r2SCAN+rVV10 predicts that VNBr$_2$ in No. 59 has a volume of 26.7 Å³/atom.